r²SCAN with HSE06 band edges gives a H interstitial in orthorhombic ZnMg2O3 in Cmc21, orthorhombic (in the growth environment that most promotes this defect) a formation energy for EF in the middle of the band gap of 0.91 eV. r²SCAN+rVV10 with HSE06 band edges gives S on the O site in monoclinic C15H12Br2N2O3 in Cc, monoclinic (Wyckoff position 4a at (0.46, 0.21, 0.63), chemical potentials set by the host's decomposition phases) a formation energy for EF in the middle of the band gap of 0.10 eV.